Calculated properties

* orthorhombic O8PbSe2U (#26), niobium incorporated on the uranium sublattice: r2SCAN with HSE06 band edges (remark: further charges may be stable) zero phonon line (electron capture at charge 0) 2.28 eV, relaxation energy (electron capture at charge 0) 1.15 eV, mean phonon energy (electron capture at charge 0) 54 meV, classical barrier to nonradiative capture (electron capture at charge 0) 0.28 eV, emission peak if radiative (electron capture at charge 0) 1.13 eV, emission width at 300 K (electron capture at charge 0) 0.67 eV
* trigonal Ba3As2 (tribarium diarsenide) (#164): DFT (PBEsol) lowest optical phonon at the zone centre (negative if imaginary) 67.26 cm⁻¹
* gamma2-Al8Cr5: r2SCAN + SOC spin magnetisation 0.11 T
* cubic AlMnRuSc (#216): DFT (r2SCAN) Neel temperature 250 K, mean field temperature 405 K, Curie Weiss temperature 262 K, magnon bandwidth 89 meV, fastest magnon speed 18 km/s, slowest magnon speed 9.8 km/s
* La20Al20O60 glass (at.%), arsenic incorporated on the oxygen site, site-averaged: hybrid DFT (HSE06) (remark: this method missed its lab check; a learned potential made the glass) vertical level above valence band (charge -1 to 0) 1.84 eV, vertical level below conduction band (charge -1 to 0) 3.43 eV
* tetragonal FePd12Ti3 (#123): DFT (r2SCAN) bulk modulus 194 GPa
* monoclinic zirconium oxide (#14), germanium incorporated on the zirconium sublattice paired with gallium incorporated on the zirconium sublattice: hybrid DFT (HSE06) (remark: the host may rearrange around Ga_Zr–Ge_Zr(+2); a level of Ga_Zr–Ge_Zr may be missing; another spin is within 0.1 eV) net spin moment (charge +2) 3 μB
* orthorhombic C4F2LiN4P (#57): DFT (r2SCAN) field gradient Vzz (Li) -0.038 ×10²¹ V/m², field gradient's asymmetry (Li) 0.13, quadrupole coupling size (Li) 0.036 MHz, highest NQR line (Li) 0.018 MHz, field gradient Vzz (P) -1.53 ×10²¹ V/m², field gradient's asymmetry (P) 0.66
* orthorhombic BaPtO3 (barium platinate) (#63): DFT (PBEsol) transverse speed of sound in a polycrystal 2.595 km/s, elastic Debye temperature 363.8 K
* Ba2Ga2Al (C2/m): DFT (r2SCAN) interband ε2 (0.5 eV) 38, interband ε2 (0.75 eV) 27, interband ε2 (1 eV) 26, interband ε2 (1.25 eV) 22, interband ε2 (1.5 eV) 22, interband ε2 (2 eV) 22
* NiSnSe4 (C2/m): hybrid DFT (HSE06) calculated band gap 0.00 eV
* SrZrO3 (Pnma): DFT (r2SCAN) Fröhlich coupling α of the electrons 2.54, binding of the electrons' large polaron 194.3 meV, electronic permittivity behind the polarons 4.25, static permittivity behind the polarons 35.7, mean energy of the longitudinal polar phonons 74 meV
* cubic BCa48Ge7O64 (#225): DFT (r2SCAN) (remark: the magnetic order is undecided) largest atomic moment 0.13 μB, magnetisation 0.01 T, size of the spin polarisation at Fermi level 100 %
* TiCoNiSn (F-43m): r2SCAN + SOC orbital moments (spins along [1 −1 1], Co) 0.047 μB, orbital moments (spins along [1 −1 1], Ni) 0.007 μB, orbital moments (spins along [110], Ti) -0.001 μB, orbital moments (spins along [110], Co) 0.051 μB, orbital moments (spins along [110], Ni) 0.007 μB
* cubic O6Ra2ReSc (#225): DFT (r2SCAN) field gradient Vzz (Ra) -0.61 ×10²¹ V/m², field gradient's asymmetry (Ra) 0.00, field gradient Vzz (Sc) -0.07 ×10²¹ V/m², field gradient's asymmetry (Sc) 0.00, quadrupole coupling size (Sc) 0.348 MHz, highest NQR line (Sc) 0.075 MHz
* orthorhombic TeO2 (tellurium(IV) oxide) (#46): DFT (r2SCAN) hole mass (along a) 1.4 m_e, hole mass (along c) 2.0 m_e, hole mass (along b) 9.3 m_e
* tetragonal YB4 (yttrium tetraboride) (#127): DFT (r2SCAN) compliances at 0 K (S11 + S12) 1.92 1/TPa, compliances at 0 K (S13) -0.12 1/TPa, compliances at 0 K (S33) 2.27 1/TPa
* orthorhombic BiClMnS2(101) (#62), top layer Cl, then S, from the bulk band edges: hybrid DFT (HSE06) surface electron affinity 3.80 eV
* orthorhombic NbPd2Sn2Y (#31), electron transport: r2SCAN + SOC (remark: The undoped crystal's own electrons and holes change the coefficient by 10 μV/K or more up to 10¹⁹ per cm³ at 600 K and up to 10²⁰ at 900 K, and the second set's often at heavier doping and lower temperature too. Those values hang on the gap, and on giving electrons and holes the same relaxation time. HSE06 gives these bands a gap of 0.54 eV) highest power factor over relaxation time (300 K) 9.1 ×10¹⁰ W/(m K² s), highest power factor over relaxation time (600 K) 25 ×10¹⁰ W/(m K² s), highest power factor over relaxation time (900 K) 39 ×10¹⁰ W/(m K² s)
* monoclinic MgSc5Si (#11): DFT (r2SCAN) calculated band gap 0.00 eV
* AgCuPdF6 (P42nm): DFT (r2SCAN) rms displacement along one axis at 298 K (Ag) 0.115 Å, rms displacement along one axis at 298 K (Cu) 0.093 Å, rms displacement along one axis at 298 K (Pd) 0.093 Å, rms displacement along one axis at 298 K (F) 0.134 Å
* monoclinic MnNbSe4 (#12): r2SCAN+rVV10 shear modulus 21.2 GPa, Young's modulus 53.0 GPa, Poisson ratio 0.25, density 5.77 g/cm³, hydrostatic bulk modulus 32.1 GPa, universal anisotropy index 1.5
* tetragonal TlAlF4 (thallium tetrafluoroaluminate) (#127), (001) facet: band alignment in G0W0 (on r2SCAN's bands) surface ionisation energy by G0W0 at the most stable face 8.13 eV, surface electron affinity by G0W0 at the most stable face 0.82 eV
* tetragonal PtTa2Ti2 (#139): DFT (r2SCAN) field gradient Vzz (Ti) 0.62 ×10²¹ V/m², field gradient's asymmetry (Ti) 0.00, quadrupole coupling size (Ti) 3.73 MHz, highest NQR line (Ti) 0.798 MHz, field gradient Vzz (Ta) 14.5 ×10²¹ V/m², field gradient's asymmetry (Ta) 0.00